Computed values

Q: What does r²SCAN give for BiMgBaF (space group P4/nmm) (+1% biaxial strain in the (001) plane) (remark: without LO-TO splitting)?
A: The top zone-centre optical mode is 267 cm^-1.

Task: estimate the BEEF-vdW result for D022 Ni3Ta (-3.6% biaxial strain in the (001) plane, other dimensions held) (remark: without LO-TO splitting).
Answer: top zone-centre optical mode 288 cm^-1

Task: estimate the HSEsol result for cubic titanium trialuminide (remark: without LO-TO splitting).
Answer: top zone-centre optical mode 361 cm^-1

Q: What does HSEsol give for olivine-type lithium nickel phosphate (remark: without LO-TO splitting)?
A: The top zone-centre optical mode is 1173 cm^-1.